First-principles data

Calculations on LaBiO2I2 (P4mm) with r2SCAN+D4 yield a net magnetic moment per formula unit of 0.00 μB. Calculations on VRb$_{2}$Br$_{5}$ (I4mm, tetragonal) with PBEsol+SOC (remark: another spin order may be lower) yield a magnetic moment per formula unit of 2.00 μB. Calculations on CrCo$_{2}$Te$_{4}$ (P-42m, tetragonal) with rVV10+SOC (remark: not the ground state) yield a magnetic moment of 1.97 μB per formula unit. Calculations on CdCa$_{16}$Ba$_{7}$Br$_{48}$ (P31m, trigonal) with r2SCAN0 yield a total spin moment of 0.00 μB/formula unit. Calculations on Ga$_{4}$In$_{6}$TlKO$_{16}$ (P2/m, monoclinic) with r2SCAN yield a net magnetic moment of 0.00 μB per formula unit. With PBEsol, we obtain for VNaO$_{2}$ (R-3m, rhombohedral) (remark: not the ground state) a magnetic moment per formula unit of 2.00 μB. With PBEsol, we obtain for NiIr (P-3m1, trigonal) (remark: doubtful) a net moment per formula unit of 0.05 μB. With r2SCAN, we obtain for Al$_{2}$CoIr$_{2}$FeSc$_{2}$ (P-4m2, tetragonal) (remark: another spin order may be lower) a magnetic moment of 2.36 μB/formula unit.